Calculated properties

tetragonal Ir1 La2 Ni4 Sn3 (space group P-4m2, tetragonal) was studied in r²SCAN, where its magnetic moment per formula unit equals 1.06 μB.

trigonal Mo1 Se1 Te1 (space group P3m1, trigonal) was studied in r2SCAN+rVV10, where its total spin moment per formula unit equals 0.00 μB.

K5Ti3ON5 (space group C2) was studied in r²SCAN, where its total magnetic moment equals 0.00 μB per formula unit.

Within r²SCAN, orthorhombic O2 Tc1 (space group Pbcn, orthorhombic) is found to have a magnetic moment of 0.00 μB per formula unit.

Within r2SCAN+U, trigonal Cs1 Fe1 O6 Os1 (space group P312, trigonal) is found to have a net magnetic moment of 0.00 μB/formula unit.

hexagonal Al3 Hf2 Mn1 Ti1 (space group P6mm, hexagonal) was studied in r2SCAN+rVV10 (remark: doubtful; another spin order may be lower), where its total magnetic moment equals 2.17 μB per formula unit.

Within r2SCAN+rVV10, orthorhombic Au1 Hg1 Rb1 Se2 (space group Pccm, orthorhombic) is found to have a total spin moment of 0.00 μB/formula unit.

hexagonal K3 Sb1 (space group P6$_{3}$/m, hexagonal) was studied in GGA-PBE, where its net moment per formula unit equals 0.00 μB.